Simulation summary

Y$_{3}$B in Pnma
functional: DFT (r2SCAN)
unit cell volume (16 atoms): 404.3 Å³
volume per atom: 25.27 Å³

WMoCo in Imm2
functional: DFT-PBEsol
unit cell volume (Z = 2): 83.19 Å³
volume per atom: 13.86 Å³

BaMgGeBi in I4/mmm
functional: r2SCAN+rVV10
unit cell volume (Z = 4): 499.7 Å³

Ca4TeSe3 in R-3m
functional: r2SCAN+D3(BJ)-ATM+SOC
unit cell volume (hexagonal axes): 652.2 Å³
number of formula units Z: 3

Mg$_{3}$P$_{2}$ in Pn$\bar{3}$m
functional: PET-MAD-S 1.6 (machine-learned potential)
unit cell volume (Z = 2): 215.0 Å³

Sr$_{6}$Ag$_{3}$N in P2$_{1}$/c
functional: DFT (r2SCAN)
unit cell volume: 658.8 Å³
number of atoms in the cell: 20

TmCoGe in Pnma
functional: DFT (r2SCAN)
unit cell volume (12 atoms): 203.6 Å³
volume per atom: 16.97 Å³

Mg$_{2}$PbZnS$_{4}$ in P3m1
functional: hybrid DFT (HSE06)
unit cell volume: 196.3 Å³
number of formula units Z: 1

TaTiC2 in P-6m2
functional: DFT-PBEsol
unit cell volume (12 atoms): 128.2 Å³

BaSnO$_{3}$ in P6$_{3}$/mmc
functional: DFT (r2SCAN)
unit cell volume: 440.4 Å³
number of atoms in the cell: 30

γ′-Ni3Al in Pm-3m
functional: DFT (r2SCAN)
unit cell volume: 43.76 Å³
number of atoms in the cell: 4

Tl₂UBr₂Cl₄ in C2/m
functional: r2SCAN+U
unit cell volume (18 atoms): 598.0 Å³

Sr3Pb2O7 in I4/mmm
functional: hybrid DFT (HSE06)
unit cell volume (24 atoms): 374.9 Å³
volume per atom: 15.62 Å³

Rb$_{2}$BeGeTe$_{2}$Se$_{2}$ in C2/c
functional: r2SCAN+rVV10
unit cell volume (Z = 4): 1046 Å³

TaMoN$_{2}$ in P$\bar{6}$m2
functional: TM
unit cell volume (4 atoms): 41.86 Å³

TiIrZnCu in F$\bar{4}$3m
functional: HSE12s
unit cell volume (Z = 4): 223.6 Å³